MoSSe (P63mc)
functional: LDA
unit cell volume: 108.1 Å³
number of atoms in the cell: 6

manganese titanium oxide (MnTi₂O₄) (I4₁/a, #88)
functional: r2SCAN+U+rVV10
conventional cell volume: 323.1 Å³
number of atoms in the cell: 28

ZrNiCu (P-62m)
functional: SevenNet-0 (machine-learned potential)
remark: doubtful: it relaxed to a cell whose proportions differ from the given one's by over 8%
unit-cell volume: 135.9 Å³
number of atoms in the cell: 9

Ta₂OsIr intermetallic (P4/mmm, #123)
functional: PBEsol
volume of the unit cell: 62.92 Å³
number of atoms in the cell: 4

NbVPd₁₀ intermetallic (C2/m, #12)
functional: PBEsol
conventional cell volume (Z = 2): 349.1 Å³

PdAu₄Ag₄ intermetallic (I4/mmm, #139)
functional: r2SCAN
volume of the unit cell: 306.8 Å³
number of formula units Z: 2
volume per atom: 17.04 Å³

Zn2Hg2SSeTe2 (Fmm2)
functional: HSE06
cell volume: 899.1 Å³
number of formula units Z: 4
volume per atom: 28.10 Å³

sodium rubidium sulfide (Na₂RbS₃) (Amm2, #38)
functional: PET-MAD-S 1.6 (machine-learned potential)
unit-cell volume: 643.6 Å³
number of formula units Z: 4

NaLaTi₂O₆ (sodium lanthanum titanate) (Pmn2₁, #31)
functional: r2SCAN
volume of the unit cell (Z = 2): 230.6 Å³

hexagonal close-packed tantalum
functional: PBE
cell volume (2 atoms): 37.50 Å³

PbSnHf2O6 (P4/mmm)
functional: LDA
cell volume V (10 atoms): 135.2 Å³

ordered Hf₀.₅Ti₁.₅Mn (P4/mmm, #123)
functional: r2SCAN
unit cell volume: 98.04 Å³
number of atoms in the cell: 6

potassium lanthanum ruthenium phosphide (KLaRu₄P₄) (P4/mmm, #123)
functional: r2SCAN
cell volume V (Z = 1): 190.4 Å³

ZrGaIn₂ intermetallic (I4/mmm, #139)
functional: LDA
cell volume: 155.0 Å³
number of formula units Z: 2

ZnGeF₄ (Cc, #9)
functional: r2SCAN
conventional cell volume (Z = 4): 308.9 Å³
volume per atom: 12.87 Å³

2H-AgGaO2 (P63/mmc)
functional: PBEsol
unit-cell volume: 95.44 Å³
number of formula units Z: 2

MgScIrCu (F-43m)
functional: vdW-DF
unit-cell volume: 266.6 Å³
number of atoms in the cell: 16

gold cadmium tin sulfide (Au₂CdSnS₄) (I4̄2m, #121)
functional: r2SCAN
volume of the conventional unit cell (Z = 2): 386.5 Å³

Ba₆PtAgAu₂ intermetallic (R3, #146)
functional: r2SCAN
volume of the unit cell (hexagonal axes, 30 atoms): 1305 Å³

LiMg₃P₃O₁₁ (Pnma, #62)
functional: r2SCAN
cell volume (72 atoms): 794.9 Å³

VMo₅Sn₂ intermetallic (P4̄m2, #115)
functional: MACE-MPA-0 (machine-learned potential)
volume of the conventional unit cell: 131.7 Å³
number of formula units Z: 1
volume per atom: 16.46 Å³

sodium palladium oxide (Na₂PdO₂) (R3̄m, #166)
functional: SevenNet-0 (machine-learned potential)
remark: doubtful: it relaxed to a cell whose proportions differ from the given one's by over 8%
cell volume V (hexagonal axes, Z = 3): 285.2 Å³

Pd₃CuGa intermetallic (Cmmm, #65)
functional: r2SCAN
unit cell volume: 280.8 Å³
number of atoms in the cell: 20

silver cadmium aluminum sulfide (AgCd₂AlS₄) (I4̄2m, #121)
functional: r2SCAN
cell volume: 372.2 Å³
number of formula units Z: 2
volume per atom: 23.26 Å³